Q: What does r²SCAN+rVV10 give for the (001) surface of LaSn3S6 (P21/m) (ending in Sn over S)?
A: The isotropic surface stress f (tensile positive) is 1.0 N/m.